Calculations on orthorhombic AgInGaSn (Pmm2, no. 25) with r²SCAN yield a N_4d(E_F) of Ag in states/(eV·Ag atom) of 0.056, a N_5s(E_F) of In in states/(eV·In atom) of 0.095, a N_5p(E_F) of In in states/(eV·In atom) of 0.30, a N_4s(E_F) of Ga in states/(eV·Ga atom) of 0.11, a N_4p(E_F) of Ga in states/(eV·Ga atom) of 0.30 and a N_5s(E_F) of Sn in states/(eV·Sn atom) of 0.070.
With r2SCAN+rVV10, we obtain for monoclinic RbPuCl5 (C2/c, no. 15) an electron mass parallel to the c-axis of 8.0 m_e.
Calculations on monoclinic IrHgS4 (P2/m, no. 10) with PBEsol yield a wavenumber of the lowest-lying optical phonon at the Brillouin zone centre (negative if imaginary) of 56.11 cm-1.
Calculations on MgInBr2Cl (P4/mmm) with PBEsol yield a Debye temperature (elastic) of 229.0 K.